HSE06 hybrid DFT gives amorphous Ge7As27Te66 (remark: a learned potential made the glass) a theoretical band gap excluding tail states of 1.31 eV.